Compound  Symmetry  Theory  Formation energy [eV/atom]
BaHf₄S₈  R-3m  r2SCAN+rVV10  -1.9